{"compound": "LiCu4", "space_group": "I4/m", "method": "DFT (r2SCAN)", "work of adhesion to MgO(001) (r2SCAN) [J/m^2]": 0.55}